First-principles data

When Pm-3m VRh3(100) on Fm-3m CaO(100) is calculated with r2SCAN+rVV10, the closest atomic contact across the interface is 2.01 Å and the interface dipole is 3.52 eV.
We ran HISS on Cu5NiRh4 (P3m1) (-0.5% biaxial strain in the (0001) plane) and found that its calculated band gap E_g is 0.0 eV.